Within r²SCAN+rVV10 with HSE06 band edges, orthorhombic Sb2S3(100) on top of C-type Gd2O3(110) (remark: 4f levels left out) is found to have a valence band discontinuity ΔEv (positive if higher in Sb2S3) of 1.66 eV and a conduction band discontinuity ΔEc (positive if higher in Sb2S3) of -1.94 eV.
pyrochlore Ca2Ta2O7(100) on top of tetragonal TlAlF4(001) was studied in r²SCAN+rVV10 with HSE06 band edges, where its valence band discontinuity ΔEv (positive if higher in Ca2Ta2O7) equals 1.59 eV and its conduction band discontinuity ΔEc (positive if higher in Ca2Ta2O7) equals 0.0386 eV.
Within r²SCAN+rVV10 with HSE06 band edges, tetragonal LaOF(100) on top of trigonal Nd2O2Se(01-11), lattice match 3 (remark: 4f levels left out) is found to have a valence band discontinuity ΔEv (positive if higher in LaOF) of -2.23 eV and a conduction band discontinuity ΔEc (positive if higher in LaOF) of 1.18 eV.
cubic PbTe(111) on top of hexagonal MoSe2(0001) was studied in r²SCAN+rVV10 with HSE06 band edges, where its valence band discontinuity ΔEv (positive if higher in PbTe) equals 0.806 eV.
Within r²SCAN+rVV10 with HSE06 band edges, Pm-3m RbCaF3(110) on R-3m CdCN2(01-12) is found to have a valence band discontinuity ΔEv (positive if higher in RbCaF3) of -3.95 eV and a conduction band discontinuity ΔEc (positive if higher in RbCaF3) of 1.17 eV.
Within r²SCAN+rVV10 with HSE06 band edges, R-3m RbDyS2(10-14) on P-3m1 CaCd2As2(10-11) (remark: 4f levels left out) is found to have a valence band discontinuity ΔEv (positive if higher in RbDyS2) of -1.87 eV and a conduction band discontinuity ΔEc (positive if higher in RbDyS2) of 0.366 eV.
Within r²SCAN+rVV10 with HSE06 band edges, Fd-3m La2Zr2O7(110) on F-43m ZnSe(110) is found to have a valence band discontinuity ΔEv (positive if higher in La2Zr2O7) of -1.95 eV and a conduction band discontinuity ΔEc (positive if higher in La2Zr2O7) of 1.25 eV.
Within r²SCAN+rVV10 with HSE06 band edges, monoclinic V2O5(001) on top of rhombohedral GeSb2Te4(0001) is found to have a valence band discontinuity ΔEv (positive if higher in V2O5) of -2.68 eV.
rhombohedral Sb2Te3(0001) on top of tetragonal SrO2(001) was studied in r²SCAN+rVV10 with HSE06 band edges, where its valence band discontinuity ΔEv (positive if higher in Sb2Te3) equals 1.55 eV and its conduction band discontinuity ΔEc (positive if higher in Sb2Te3) equals -2.94 eV.
Fm-3m SrCl2(111) on R-3m RbHoSe2(0001) was studied in r²SCAN+rVV10 with HSE06 band edges (remark: 4f levels left out), where its valence band discontinuity ΔEv (positive if higher in SrCl2) equals -6.04 eV and its conduction band discontinuity ΔEc (positive if higher in SrCl2) equals -1.96 eV.
cubic InP(110) on top of tetragonal InGaP2(100) [zincblende (110)], lattice match 3 was studied in r²SCAN+rVV10 (remark: this method missed its lab check), where its valence band discontinuity ΔEv (positive if higher in InP) equals -0.05 eV and its conduction band discontinuity ΔEc (positive if higher in InP) equals -0.38 eV.
Within r²SCAN+rVV10, tetragonal AlInP2(112) [zincblende (110)] on top of tetragonal Ga2AsP(112) [zincblende (110)], lattice match 2 (remark: not checked against measurements) is found to have a valence band discontinuity ΔEv (positive if higher in AlInP2) of -0.38 eV and a conduction band discontinuity ΔEc (positive if higher in AlInP2) of 0.03 eV.
I-42d ZnSnSb2(110) on F-43m AlSb(110) was studied in r²SCAN+rVV10 (remark: not checked against measurements), where its valence band discontinuity ΔEv (positive if higher in ZnSnSb2) equals 0.48 eV and its conduction band discontinuity ΔEc (positive if higher in ZnSnSb2) equals -0.72 eV.
Within r²SCAN+rVV10 with HSE06 band edges, cubic PbSe(100) on top of trigonal BaMg2As2(10-11) is found to have a valence band discontinuity ΔEv (positive if higher in PbSe) of 0.28 eV.
Within r²SCAN+rVV10 with HSE06 band edges, tetragonal Sr2ZnN2(001) on top of pyrochlore La2Sn2O7(100) is found to have a valence band discontinuity ΔEv (positive if higher in Sr2ZnN2) of 2.11 eV and a conduction band discontinuity ΔEc (positive if higher in Sr2ZnN2) of -0.706 eV.
Pnma TlAgTe(100) on R-3 MgPdF6(01-12) was studied in r²SCAN+rVV10 with HSE06 band edges, where its valence band discontinuity ΔEv (positive if higher in TlAgTe) equals 3.60 eV and its conduction band discontinuity ΔEc (positive if higher in TlAgTe) equals 0.241 eV.
cubic In2O3(110) on top of antifluorite K2S(110) was studied in r²SCAN+rVV10 with HSE06 band edges, where its valence band discontinuity ΔEv (positive if higher in In2O3) equals -1.06 eV and its conduction band discontinuity ΔEc (positive if higher in In2O3) equals -1.81 eV.
Within HSE, tetragonal ZnSnAs2(110) on top of tetragonal InGaP2(100) [zincblende (110)] (remark: not checked against measurements) is found to have a valence band discontinuity ΔEv (positive if higher in ZnSnAs2) of 0.47 eV and a conduction band discontinuity ΔEc (positive if higher in ZnSnAs2) of -0.67 eV.
Within r²SCAN+rVV10, F-43m AlSb(100) on I-42d CuInTe2(001), fit 3 (remark: not checked against measurements) is found to have a valence band discontinuity ΔEv (positive if higher in AlSb) of -0.59 eV and a conduction band discontinuity ΔEc (positive if higher in AlSb) of 0.37 eV.
Within r²SCAN+rVV10 with HSE06 band edges, tetragonal ZrO2(101) on top of InSe(0001) [P6_3/mmc] is found to have a valence band discontinuity ΔEv (positive if higher in ZrO2) of -2.19 eV and a conduction band discontinuity ΔEc (positive if higher in ZrO2) of 2.38 eV.
Within r²SCAN+rVV10 with HSE06 band edges, hexagonal K3As(0001) on top of tetragonal CuInS2(103) is found to have a valence band discontinuity ΔEv (positive if higher in K3As) of 0.424 eV and a conduction band discontinuity ΔEc (positive if higher in K3As) of -0.0358 eV.
Within r²SCAN+rVV10 with HSE06 band edges, Pnma LaCrO3(100) on Pm-3m RbAu(110) is found to have a valence band discontinuity ΔEv (positive if higher in LaCrO3) of -1.84 eV and a conduction band discontinuity ΔEc (positive if higher in LaCrO3) of 2.39 eV.
P63/mmc InSe(0001) on Pnma BaH2(001) was studied in r²SCAN+rVV10 with HSE06 band edges, where its valence band discontinuity ΔEv (positive if higher in InSe) equals -0.520 eV and its conduction band discontinuity ΔEc (positive if higher in InSe) equals -3.28 eV.
cubic MgAl2O4(111) on top of λ-LaBO3(011) was studied in r²SCAN+rVV10 with HSE06 band edges, where its valence band discontinuity ΔEv (positive if higher in MgAl2O4) equals 0.08 eV and its conduction band discontinuity ΔEc (positive if higher in MgAl2O4) equals 0.62 eV.